Cr2 Nb6 Sn1 (Imm2, no. 44), (001)-plane biaxial strain: +1.5%; PET-MAD-S 1.6 (machine-learned potential); average volume per atom 17 A^3/atom
Cd2 K3 O6 Os1 (C2/m, no. 12); r2SCAN; zz component of the Cd electric-field-gradient tensor in its principal axis system 8.36 ×10²¹ V/m²; asymmetry parameter of the electric field gradient at Cd 0.10
Cu1 Mg11 Y1 (C2/m, no. 12); r2SCAN; ρλ product along the least favorable axis 21.4 ×10⁻¹⁶ Ω m²
B6 F2 O11 Sr3 (P21, no. 4); r2SCAN; elastic stiffness constant C44 72.7 GPa; elastic stiffness constant C55 63.5 GPa; elastic stiffness constant C66 48.8 GPa; elastic stiffness constant C15 25.4 GPa; elastic stiffness constant C25 10.9 GPa; elastic stiffness constant C35 8.3 GPa
tin(II) tungstate (Pnna, no. 52), holes in the valence band; HSE06 with spin–orbit coupling; S at carrier concentration 1e+18 cm⁻³ and T = 900 K 800 μV/K; S at carrier concentration 1e+19 cm⁻³ and T = 900 K 602 μV/K; S at carrier concentration 1e+20 cm⁻³ and T = 900 K 403 μV/K; S at carrier concentration 1e+21 cm⁻³ and T = 900 K 203 μV/K
WMoSe2S2 (P-3m1); r2SCAN+rVV10; average volume per atom 19 A^3/atom
LaRh2P2 (I4/mmm); PBEsol; formation energy -1.1 eV atom⁻¹
Cs1 Li1 Na1 Sb1 (P21/m, no. 11); r2SCAN+rVV10; hole effective mass along b 0.25 m0; c-axis hole mass mh,c 1.8 m0; effective mass of holes normal to the (100) plane 12 m0
HfO2 glass, C replacing O, site-to-site average; HSE06 (remark: this method failed its lab check; a learned potential made the glass); E(2+/+) - E_VBM 2.95 eV; E_CBM - E(2+/+) 2.67 eV; E(+/0) - E_VBM 3.07 eV; E_CBM - E(+/0) 2.55 eV; E(0/-) - E_VBM 3.45 eV; E_CBM - E(0/-) 2.16 eV
Fe1 Pd3 Zn2 (P4/mmm, no. 123); r2SCAN; nearest-neighbour bond length d(Pd–Zn) 2.64 Å; nearest-neighbour bond length d(Fe–Pd) 2.66 Å
Bi1 Br1 O2 Ra1 (Cmcm, no. 63); r2SCAN+rVV10; abs(CQ) for Br 6.14 MHz; highest zero-field quadrupole resonance frequency of the Br nuclei 3.09 MHz
Cu1 Mn1 Pd2 (P4/mmm, no. 123); r2SCAN; magnetization M 1.1 μB per atom
S4 Ta1 Tl3 (I-43m, no. 217), holes in the valence band; r2SCAN with spin–orbit coupling; S at carrier concentration 1e+18 cm⁻³ and T = 900 K 797 μV/K; S at carrier concentration 1e+19 cm⁻³ and T = 900 K 599 μV/K; S at carrier concentration 1e+20 cm⁻³ and T = 900 K 401 μV/K; S at carrier concentration 1e+21 cm⁻³ and T = 900 K 206 μV/K
C9H14Br4 (P-1, no. 2); r2SCAN+rVV10 shifted to the HSE06 gap; RI (long-wavelength limit) 1.77; ε_inf 3.12; refractive index at 589 nm 1.79; Δn (long-wavelength limit) 0.111; optical birefringence at 589 nm 0.120; Abbe no. 41
Rh3 Se4 (P-1, no. 2); r2SCAN; elastic stiffness constant C45 13.5 GPa; elastic stiffness constant C46 -3.8 GPa; elastic stiffness constant C56 -0.7 GPa
Fe1 Ru4 Ti3 (P4/mmm, no. 123); r2SCAN; nearest-neighbour bond length d(Fe–Ru) 2.62 Å; nearest-neighbour bond length d(Ti–Ru) 2.62 Å